Simulation summary

crystal, symmetry, functional, result
Zr3N2, Immm, GGA-PBEsol, unit-cell volume (10 atoms) 143.1 Å³; volume per atom 14.31 Å³
FeMo4Sm9, P63/mmc, GGA-PBE, unit-cell volume 708.1 Å³; number of atoms in the cell 28; volume per atom 25.29 Å³
Pt5Cu7, Cm, CHGNet 0.3.0 (machine-learned potential), unit-cell volume (Z = 2) 326.9 Å³
Mo3N, P6322, r²SCAN, unit-cell volume 105.0 Å³; number of atoms in the cell 8